IrPt4 in I4/m by HSE06 => cell volume per atom 14.9 Å³ per atom
Ca2PdAs2 in C2/m by r2SCAN => plasma frequency ωp 1.73 eV, root-mean-square Fermi velocity 3.38 ×10⁵ m/s, product of resistivity and mean free path 69.4 ×10⁻¹⁶ Ω m², min. plasma freq. 1.43 eV, largest principal plasma frequency 1.94 eV, resistivity × MFP along the best axis 56.9 ×10⁻¹⁶ Ω m²
AgAl(SO4)2 in C2/m by r2SCAN => ΔE(VB1–VB2) 0.30 eV
NaPr(SeO4)2 in P-1, Mg dopant on a Na site by r2SCAN with HSE06 band edges (remark: 4f levels left out) => trap level Et − Ev (+1/-1) 3.54 eV, trap depth Ec − Et (+1/-1) 2.24 eV
Tl2HgZnCl6 in C2/m by r2SCAN+rVV10 => effective mass of electrons along the crystallographic b axis 0.59 m_e, electron effective mass at 8° from the normal to the ab plane 0.64 m_e, electron effective mass at 8° from the a axis 1.0 m_e
ScAgIn in P-62m by r2SCAN => elastic constant C11 151 GPa, elastic constant C12 52.4 GPa, elastic constant C13 70.7 GPa, elastic constant C33 98.4 GPa, elastic constant C44 62.2 GPa
Au3SnBi3 in R-3 by r2SCAN+rVV10 => hyperbolic spectral bandwidth Δ(ħω) 0.00 eV, average interband ε₂ between 800 and 2500 nm 61
Zr3CN2 in P-3m1 by r2SCAN => room-temperature resistivity 15.6 uOhm cm
Mg5CdS6, (010) film, about 11 Å thick ({110} on the underlying cubic axes), with Se for the outermost S by HSE06 => theoretical energy gap 1.83 eV
CuMnFeS4 in P4122, (001) slab, S termination above MnFeS2 by r2SCAN => WF 5.65 eV
PtIr2Cu3 in P-6m2, +1.5% biaxial strain in the (0001) plane by HSE03 => density of electronic states g(E) within roughly 0.2 eV on either side of the Fermi level 0.723 states/eV per atom, strain energy Es 9.886 meV/atom, average in-plane normal stress (+ tensile, − compressive) 7.321 GPa
Ba3Mg2In7 in R-3m by r2SCAN => formation enthalpy -0.48 eV/atom